Simulation summary

crystal, symmetry, method, result
Nb5ReRu4, R-3m, PBE, volume of the conventional unit cell (hexagonal axes) 483.6 Å³; number of atoms in the cell 30
Mg3SiGe2N3P3, P31m, optB88-vdW, volume of the conventional unit cell 204.6 Å³; number of atoms in the cell 12
defect chalcopyrite HgGa2Se4, I-4, r2SCAN, volume of the conventional unit cell (14 atoms) 366.3 Å³
Hg3Zn4Te7, I-4m2, PET-OMAD-S (machine-learned potential), volume of the conventional unit cell 859.5 Å³; number of formula units Z 2
TaMoGa, I4mm, vdW-DF3-opt2, volume of the conventional unit cell 96.79 Å³; number of formula units Z 2
thallium arsenic selenide, R3m, PBEsol, volume of the conventional unit cell (hexagonal axes) 584.7 Å³; number of atoms in the cell 21
TaNb2O3, P4/mmm, r2SCAN, volume of the conventional unit cell (Z = 1) 74.88 Å³
SnGe3S2Te2, Cm, PET-OMat-S (machine-learned potential), volume of the conventional unit cell 414.9 Å³; number of formula units Z 2
GaPO4, I-4, PET-MAD-S 1.6 (machine-learned potential), volume of the conventional unit cell (12 atoms) 177.8 Å³; volume per atom 14.81 Å³
ScTc2, P63/mmc, r2SCAN, volume of the conventional unit cell (24 atoms) 402.7 Å³; volume per atom 16.78 Å³
WCo3Al2, P4/mmm, r2SCAN, volume of the conventional unit cell (6 atoms) 72.24 Å³; volume per atom 12.04 Å³
Sn2OS, P-4m2, rev-vdW-DF2, volume of the conventional unit cell 88.36 Å³; number of atoms in the cell 4; volume per atom 22.09 Å³
Ta4Mo3W, P4/mmm, r2SCAN, volume of the conventional unit cell 133.8 Å³; number of formula units Z 1
LaYAgAl, P4mm, PET-MAD-S 1.6 (machine-learned potential), volume of the conventional unit cell 102.1 Å³; number of atoms in the cell 4
Cd2Hg3S5, R3m, PET-MAD-S 1.6 (machine-learned potential), volume of the conventional unit cell (hexagonal axes) 775.1 Å³; number of formula units Z 3; volume per atom 25.84 Å³
CuGa2Si2As5, C2, HSE06, volume of the conventional unit cell (20 atoms) 430.8 Å³